Computed values

* PdNiGeSi in P4mm: PBEsol cell volume 53.76 Å³, number of atoms in the cell 4
* Ti₂Ag₃ in C2/m: PBEsol cell volume 165.3 Å³, number of formula units Z 2
* YFe5 in F-43m: r²SCAN cell volume (Z = 4) 346.6 Å³, volume per atom 14.44 Å³
* CaGeS₂O₈ in R3̄m: PBEsol cell volume (hexagonal axes) 438.8 Å³, number of formula units Z 3
* BaCd3F8 in Pm-3m: LDA cell volume 166.9 Å³, number of atoms in the cell 12
* Mo₃O₆(BO₃)₂ in P31m: r²SCAN cell volume (Z = 1) 248.2 Å³
* Ni₂AuSi in P4/mmm: HSE06 cell volume (4 atoms) 49.61 Å³
* LuAP in R3c: MACE-MPA-0 (machine-learned potential) cell volume (hexagonal axes, Z = 6) 307.5 Å³, volume per atom 10.25 Å³
* cupric oxide in P4₂/m: PBE cell volume (16 atoms) 166.4 Å³, volume per atom 10.40 Å³
* Y₈Th₄Co₅Al in Immm: r²SCAN cell volume 900.4 Å³, number of atoms in the cell 36
* Li2Mn3S4 in I-42m: PBE cell volume 352.8 Å³, number of formula units Z 2
* B₉O₁₃Cl in C2: r²SCAN+rVV10 cell volume (Z = 4) 921.8 Å³
* rubidium hexafluorozirconate in P3̄m1: PBE cell volume (Z = 1) 168.0 Å³, volume per atom 18.67 Å³
* Mn₇VSi₁₆O₄₀ in P1: r²SCAN+U cell volume (64 atoms) 618.9 Å³
* Lu2B2O4SeS in Cm: SevenNet-0 (machine-learned potential) cell volume 367.2 Å³, number of formula units Z 2
* thorite (thorium silicate): r²SCAN cell volume (Z = 4) 323.5 Å³
* Cs₂Pb₂S₃ in R3̄m: r²SCAN+rVV10 cell volume (hexagonal axes, 21 atoms) 849.0 Å³
* La₄RuCuAu₂ in Pmm2: r²SCAN+SOC cell volume 208.6 Å³, number of formula units Z 1
* ZnTe in F-43m: PET-MAD-S 1.6 (machine-learned potential) cell volume (Z = 4) 228.1 Å³
* FrBaF₃ in R3c: r²SCAN+SOC cell volume (hexagonal axes) 759.9 Å³, number of formula units Z 6
* Y₃Cu₂AuIn₃ in P6̄2m: r²SCAN cell volume (9 atoms) 195.8 Å³
* Te₂MoO₉ in P3̄m1: PET-OMat-S (machine-learned potential) cell volume (Z = 1) 166.7 Å³
* Ir₈CoRu in P4/m: PBEsol cell volume 136.2 Å³, number of atoms in the cell 10
* Cd₄As₂Br₃ in Pa3̄: r²SCAN-L cell volume 2103 Å³, number of formula units Z 8